We ran PBEsol on scandium(III) oxide [Pbca, No. 61] and found that its cell volume is 452.2 Å³ and its number of formula units Z is 8.